Computed values

Calculations on SmMg₃N₃ [No. 160] with r²SCAN yield a unit cell volume (hexagonal axes, Z = 3) of 294.4 Å³.

With GGA-PBEsol, we obtain for TaNb₂N₃ [No. 189] a unit cell volume (12 atoms) of 127.0 Å³ and a volume per atom of 10.59 Å³.

With r²SCAN, we obtain for NbZn₂Al [No. 123] a conventional cell volume of 60.08 Å³, a number of formula units Z of 1 and a volume per atom of 15.02 Å³.

With PET-OMat-S (machine-learned potential), we obtain for Co₂PtNiGe₈ [No. 12] a volume of the unit cell (24 atoms) of 385.3 Å³.

Calculations on MgMoRu₂ [No. 123] with PET-OMat-S (machine-learned potential) yield a unit cell volume (Z = 1) of 60.20 Å³.

With r²SCAN, we obtain for AlBO3 [Cc] a conventional cell volume of 201.0 Å³, a number of atoms in the cell of 20 and a volume per atom of 10.05 Å³.

With r²SCAN, we obtain for CaCo₂Ni₃ [No. 65] a volume of the unit cell of 164.2 Å³ and a number of atoms in the cell of 12.

With r²SCAN, we obtain for cubic lanthanum dihydride a cell volume of 181.2 Å³, a number of formula units Z of 4 and a volume per atom of 15.10 Å³.

With r²SCAN, we obtain for Mn₆BeB₂H [No. 69] a unit cell volume of 705.6 Å³ and a number of formula units Z of 8.

With r²SCAN, we obtain for PbOsO4 [Cmcm] a cell volume (Z = 4) of 323.8 Å³.

Calculations on MnAl₂B₆ [No. 166] with GGA-PBE yield a cell volume V (hexagonal axes, 27 atoms) of 218.7 Å³ and a volume per atom of 8.099 Å³.

With PET-OMat-S (machine-learned potential), we obtain for IrPt₃Ni₃ [No. 148] a volume of the conventional unit cell (hexagonal axes, 42 atoms) of 566.8 Å³.

Calculations on K₂AuIBr₄ [No. 12] with GGA-PBEsol yield a cell volume of 544.5 Å³, a number of atoms in the cell of 16 and a volume per atom of 34.03 Å³.

Calculations on indium niobate [No. 119] with SCAN+rVV10 yield a cell volume (Z = 2) of 166.0 Å³.

With r2SCAN+D3(BJ), we obtain for Bi3SbS2TeSe3 [Cm] a conventional cell volume of 570.7 Å³ and a number of formula units Z of 2.

With PET-OMat-S+D3(BJ) (machine-learned potential), we obtain for SrScAgSe3 [Cmcm] a unit cell volume (24 atoms) of 556.9 Å³ and a volume per atom of 23.20 Å³.

With r²SCAN, we obtain for CaZnOSe [No. 29] a cell volume of 316.8 Å³ and a number of formula units Z of 4.

With GGA-PBE, we obtain for Cu3Au-type LiAu₃ a cell volume V of 66.97 Å³ and a number of atoms in the cell of 4.

Calculations on Fe₆Al₂PN [No. 12] with HSE06 (remark: doubtful) yield a unit-cell volume (20 atoms) of 257.9 Å³.

With PW91, we obtain for ordered Ta₀.₅Nb₀.₅W [No. 216] a cell volume of 271.1 Å³ and a number of atoms in the cell of 16.

With MACE-MPA-0 (machine-learned potential), we obtain for HfNbTa2C4 [P-1] a volume of the conventional unit cell (Z = 1) of 92.16 Å³ and a volume per atom of 11.52 Å³.

With r2SCAN+rVV10, we obtain for RbBi₂CuTe₂Se₂ [No. 63] a cell volume (32 atoms) of 977.9 Å³ and a volume per atom of 30.56 Å³.

With LDA, we obtain for In₂PBr [No. 31] a volume of the unit cell of 224.9 Å³ and a number of atoms in the cell of 8.

Calculations on Cd2PbP2 [P-4m2] with GGA-PBE yield a cell volume V of 119.2 Å³, a number of formula units Z of 1 and a volume per atom of 23.84 Å³.

With rVV10, we obtain for Heusler Cu₂MnIn a unit cell volume (Z = 4) of 241.0 Å³.

Calculations on B2 AuZn with r²SCAN yield a cell volume V (Z = 1) of 31.49 Å³.

With r2SCAN+rVV10, we obtain for Sr2AlHF6 [Pnma] a conventional cell volume of 574.0 Å³ and a number of atoms in the cell of 40.

With HSE06, we obtain for Cs₂AuBi [No. 63] a volume of the unit cell (Z = 4) of 726.1 Å³ and a volume per atom of 45.38 Å³.

Calculations on β-Pd₃Mg with GGA-PBEsol yield a conventional cell volume of 59.55 Å³, a number of formula units Z of 1 and a volume per atom of 14.89 Å³.

With PET-OMat-S (machine-learned potential), we obtain for Al3AsPSb [C2221] a unit cell volume of 591.1 Å³ and a number of atoms in the cell of 24.

With r²SCAN, we obtain for Ga₃Al₃P₄As₂ [No. 25] a unit cell volume (12 atoms) of 254.1 Å³ and a volume per atom of 21.17 Å³.

Calculations on bcc tantalum metal with GGA-PBEsol yield a conventional cell volume (2 atoms) of 35.47 Å³ and a volume per atom of 17.74 Å³.